First-principles data

Compound & Symmetry & System & Theory & Remark & CBM effective mass [m₀] & measured \\
\hline
In$_{2}$O$_{3}$ (diindium trioxide) & C2/m, #12 & under 15 GPa pressure & DFT (PBEsol) & - & 0.16 & In2O3 (Ia-3) at ambient pressure: electron mass 0.3 m_e (density-of-states) \\
PbSrPBr & R3m, #160 & ε_[1$\bar{1}$00] = +0.5%, uniaxial & mBEEF & - & 0.30 & - \\
BaSrCa$_{4}$P$_{2}$As$_{2}$ & I4mm, #107 & - & DFT (PBEsol) & - & 0.30 & - \\
HfSnPtS$_{6}$ & P3m1, #156 & - & rVV10 & - & 0.52 & - \\
CaZnO$_{2}$ & R$\bar{3}$m, #166 & - & DFT-LDA & - & 0.51 & - \\
ordered Ba$_{0.5}$Ca$_{0.5}$Se & R$\bar{3}$m, #166 & - & r2SCAN+rVV10 & - & 0.41 & - \\
K$_{6}$Na$_{3}$GaP$_{4}$ & P6$_{3}$/mmc, #194 & - & r2SCAN+rVV10 & - & 0.27 & - \\
Cs2LiCuF6 & P-3m1 & - & r2SCAN meta-GGA & - & 47.00 & - \\
InAsO$_{4}$ (indium orthoarsenate) & C222$_{1}$, #20 & - & mTASK & - & 0.47 & - \\
InAlSe$_{3}$ & C2/m, #12 & - & r2SCAN+rVV10 & - & 0.31 & - \\
CsH$_{5}$P$_{2}$O$_{8}$ & P$\bar{1}$, #2 & +3% equibiaxial strain in (100) & r2SCAN meta-GGA & - & 0.51 & - \\
Cd$_{2}$HgAsI$_{3}$ & Pm, #6 & - & DFT (PBEsol) & - & 0.13 & - \\
Pb$_{2}$HIO$_{6}$ & P1, #1 & - & r2SCAN meta-GGA & - & 1.10 & - \\
La$_{3}$ScS$_{6}$ & P3m1, #156 & - & r2SCAN+SOC & - & 1.87 & - \\
C$_{14}$H$_{10}$FN$_{3}$O & P$\bar{1}$, #2 & - & r2SCAN+rVV10 & - & 5.10 & - \\
Na$_{2}$HPO$_{4}$ (dibasic sodium phosphate) & P2$_{1}$/c, #14 & - & r2SCAN meta-GGA & - & 0.51 & - \\
CdRhTeO$_{6}$ & P$\bar{3}$1c, #163 & - & r2SCAN meta-GGA & - & 6.10 & - \\
TlInGa$_{2}$I$_{4}$ & P2/m, #10 & - & r2SCAN+rVV10 & - & 0.30 & - \\
RbAgNa$_{2}$SeS & Imm2, #44 & - & r2SCAN meta-GGA & - & 0.19 & - \\
Li$_{4}$AgI$_{5}$ & R3m, #160 & - & r2SCAN meta-GGA & - & 0.38 & - \\
BaGa$_{4}$O$_{7}$ & Pmn2$_{1}$, #31 & - & r2SCAN meta-GGA & - & 0.35 & - \\
ZrSn2S5Se & Cm & - & r2SCAN meta-GGA & doubtful & 0.98 & - \\
Ba$_{3}$RuO$_{6}$ & P2$_{1}$/c, #14 & - & r2SCAN meta-GGA & - & 5.90 & - \\
Li$_{3}$TaSSe$_{3}$ & R3m, #160 & - & DFT (PBEsol) & doubtful & 1.64 & - \\
AgBi2NbO6 & P21/c & - & r2SCAN meta-GGA & - & 0.53 & - \\
CsYMo2O8 & P2/c & - & r2SCAN meta-GGA & - & 3.30 & - \\
Cd$_{3}$PbS$_{2}$Te$_{2}$ & R3m, #160 & - & AM05 & - & 0.17 & - \\
K$_{2}$Bi(CO$_{3}$)(PO$_{4}$) & P2$_{1}$/m, #11 & - & r2SCAN meta-GGA & - & 1.60 & - \\
Cs4Rb2Zn2O5 & C2/m & - & r2SCAN meta-GGA & - & 0.41 & - \\
CsAsSe$_{2}$ & Pbca, #61 & - & r2SCAN+rVV10 & - & 0.89 & - \\
β-Pb3(PO4)2 & R-3m & - & r2SCAN+rVV10 & - & 0.61 & - \\
RbK2Ag3Sb2 & R-3m & - & HLE16 & - & 0.47 & - \\